Compound, Space group, Functional, Remark, κL anisotropy (max/min) at room temperature from the r²SCAN phonon BTE, Minimum over directions of the lattice thermal conductivity κl at room temperature from r2SCAN Boltzmann transport [W m-1 K-1], "Directionally averaged lattice contribution to the thermal conductivity at room temperature (DFT, r2SCAN) [W m-1 K-1]"
CuS3Y4, "Cmmm, orthorhombic", Boltzmann equation in r2SCAN, "without scattering by electrons; metallic, and in good metals electrons carry most of the heat; the lattice part leaves out scattering by electrons, so may be too high", 1.07, 13.02, 13.4